Computed values

Co₂BiF₉ (C2, No. 5) | r2SCAN+U | elastic constant C46: 13.0 GPa
InKO₂ (P6₃/mmc, No. 194) | PBEsol (remark: doubtful) | m_h* (harmonic average over directions): 1.690 m0
Ba₃As₄ (Fdd2, No. 43) | r2SCAN+rVV10 (remark: without LO-TO splitting) | highest Γ-point phonon frequency: 230 1/cm
Al₂Cs₂Si₃O₁₀ (Fdd2, No. 43), valence-band holes | HSE06 with spin–orbit coupling | Seebeck coefficient at 300 K and a carrier concentration of 1e+18 cm⁻³: 677 μV/K | Seebeck coefficient at 300 K and a carrier concentration of 1e+19 cm⁻³: 479 μV/K | Seebeck coefficient at 300 K and a carrier concentration of 1e+20 cm⁻³: 284 μV/K | Seebeck coefficient at 300 K and a carrier concentration of 1e+21 cm⁻³: 103 μV/K
TiAg₂BaSe₃S (P1, No. 1), conduction electrons | r2SCAN with spin–orbit coupling (remark: The undoped crystal's own electrons and holes change the coefficient by 10 μV/K or more up to 10¹⁸ per cm³ at 600 K and up to 10¹⁹ at 900 K, and the second set's often at heavier doping and lower temperature too. Those values, of which some even have their sign reversed, hang on the gap, and on giving electrons and holes the same relaxation time. r2SCAN usually makes a gap too narrow. HSE06 gives these bands a gap of 1.33 eV) | maximum power factor divided by relaxation time at 300 K: 7.3 ×10¹⁰ W/(m K² s) | maximum power factor divided by relaxation time at 600 K: 19 ×10¹⁰ W/(m K² s) | maximum power factor divided by relaxation time at 900 K: 26 ×10¹⁰ W/(m K² s)
ordered YOBr₀.₅I₀.₅ (P4mm, No. 99) | LDA | isotropic shear modulus μ (Hill approximation): 28.44 GPa | VRH Young's modulus: 69.24 GPa | C11: 152.1 GPa | C12: 35.90 GPa | C13: 18.66 GPa
Zr₃GeN₂ (P6₃/mmc, No. 194) | r2SCAN | per-atom electron population of the occupied N(2p) states: 4.1 | E_F-referenced center of mass of the occupied N 2p partial DOS: -5.32 eV
zinc-blende CdTe (F-43m) | r2SCAN+rVV10 | rms atomic displacement of cadmium per Cartesian direction at 298 K: 0.158 Å | rms atomic displacement of tellurium per Cartesian direction at 298 K: 0.136 Å
Rh₂La₂Sb (Immm, No. 71) | r2SCAN | Im ε_inter at ħω = 0.5 eV: 35 | Im ε_inter at ħω = 0.75 eV: 14 | Im ε_inter at ħω = 1 eV: 18 | Im ε_inter at ħω = 1.25 eV: 21 | Im ε_inter at ħω = 1.5 eV: 17 | Im ε_inter at ħω = 2 eV: 18
CaC4O4 (I41/amd) | AM05 | theoretical band gap: 3.77 eV
RhBr₂Cl (Fddd, No. 70) | r2SCAN+rVV10 | theoretical direct band gap: 1.82 eV
NbZnGaAl (I-4m2) | r2SCAN | modulus of elasticity in shear: 83 GPa | elastic modulus: 206 GPa
Pt₂ScCa₂ (C2/c, No. 15) | r2SCAN | width of the hyperbolic region: 0.00 eV | average interband ε₂ between 800 and 2500 nm: 33
Mn₅Si₂B (I4/mcm, No. 140) | r2SCAN (remark: the magnetic order is undecided) | net magnetic moment μ: 1.05 Bohr magnetons per atom
Sr4Mg6F19 (I23) | r2SCAN (remark: without LO-TO splitting) | highest Γ-point phonon frequency: 513 1/cm
HgTi₂Br₄ (C2/m, No. 12) | BEEF-vdW | isotropic shear modulus μ (Hill approximation): 6.75 GPa | VRH Young's modulus: 16.84 GPa | Poisson's ratio (Voigt–Reuss–Hill average): 0.248 | polycrystalline longitudinal elastic wave velocity v_l: 2.110 km s⁻¹ | shear sound speed (polycrystalline): 1.222 km s⁻¹ | Debye temperature from elastic constants: 126.7 K